Within r2SCAN shifted to the HSE06 gap, CsGd(SeO4)2 (P-3, trigonal) is found to have a threshold energy for direct absorption of 1 per micrometer of 6.46 eV, a calculated energy difference ΔE (absorption onset minus band gap) of 0.27 eV, a threshold energy for direct absorption of 10 per micrometer of 7.04 eV, a 589 nm absorption coefficient due to k-conserving transitions of 0.00 per μm and a η_max of an ideal 0.5 μm thick solar cell (direct transitions only) of 0.0 %.